DFT results

Compound  Space group  System  Functional  Remark  Result
pyrite-type platinic oxide  -  -  PBEsol  doubtful: two programs disagree under PBEsol  extinction coefficient at 589 nm 0.829; extinction coefficient at 193 nm 2.097
tetragonal Tl4CdHgSi2Se8  P-42m  at the lattice parameters of Tl4CdHgSi2Te8  MVS  doubtful  extinction coefficient at 589 nm 0.177
tetragonal Zr4RuCo  I422  -  PBEsol  doubtful: two programs disagree under PBEsol  extinction coefficient at 589 nm 3.810